We ran DFT (r2SCAN) on tetragonal CaGaC (space group #129) and found that its volume of the conventional unit cell is 105.3 Å³, its number of formula units Z is 2 and its volume per atom is 17.55 Å³.
We ran r2SCAN+SOC on tetragonal Fr₂WOCl₅ (space group #107) and found that its volume of the conventional unit cell is 565.4 Å³ and its number of atoms in the cell is 18.
We ran r2SCAN+rVV10 on monoclinic CsRb₂KBr₄ (space group #10) and found that its volume of the conventional unit cell (8 atoms) is 325.9 Å³.
When rhombohedral MgZrSb₂ (space group #166) is calculated with DFT (PBE), the volume of the conventional unit cell (hexagonal axes, 12 atoms) is 319.5 Å³.
We ran DFT (r2SCAN) on tetragonal IrPt₄Ni₃ (space group #139) and found that its volume of the conventional unit cell (16 atoms) is 216.5 Å³.
When tetragonal Y₂LuAlO (space group #123) is calculated with DFT (PBEsol), the volume of the conventional unit cell is 99.62 Å³ and the number of atoms in the cell is 5.
We ran PET-OMAD-S (machine-learned potential) on cubic AlN (space group #216) and found that its volume of the conventional unit cell (8 atoms) is 83.97 Å³.
We ran DFT (PBEsol) on rhombohedral HfMoGe₂ (space group #166) and found that its volume of the conventional unit cell (hexagonal axes) is 212.9 Å³ and its number of atoms in the cell is 12.